GGA-PBEsol predicts that MnRhZr2 (110) in P4/mmm (9.0 Å film) has a γ_surf of 2.16 J/m2.

r²SCAN gives AgLa3Zn8 in R3m (remark: metallic, and in good metals electrons carry most of the heat) a B/G of 5.27, a P-wave velocity V_P of 3.27 km/s, a shear sound velocity of 1.27 km/s, a mean sound velocity v_m of 1.44 km/s, a T_D of 159 K and a glass limit of κ_lat of 0.44 W/m-K.

r²SCAN predicts that a neutral Gd vacancy in GdInO3 in Pnma (40-atom cell) has a total spin magnetic moment of the cell of 48.06 μB and a maximum local spin moment of 6.758 μB.

BEEF-vdW predicts that murdochite-type Mg6MnO8 (-0.5% uniaxial strain along [001]) has a maximum local spin moment of 2.814 μB, an E(ε) − E(0) of 0.201 meV/atom and an axial stress under uniaxial loading (tensile positive) of -1.055 GPa.

HSE gives NiSn3(PO4)4 in Pm a maximum absolute local magnetic moment on Ni (atomic-sphere integration) of 1.75 μB.

r2SCAN+rVV10 predicts that AuInPtTe3 in Cmcm has an electric field gradient V_zz at In of 10.9 ×10²¹ V/m², a η of the EFG at In of 0.15, a magnitude of the In quadrupole coupling constant of 203 MHz and an In NQR frequency ν_NQR (highest line) of 33.7 MHz.

PET-OMat-S (machine-learned potential) gives β′-Cu4Ti (remark: without LO-TO splitting) a highest Γ-point phonon frequency of 258 cm-1.

r²SCAN predicts that Y2Fe17C3 in R-3m has a mean Bader effective charge Q_B of Y of 1.78 e, a mean Bader effective charge Q_B of Fe of 0.05 e and a mean Bader effective charge Q_B of C of -1.45 e.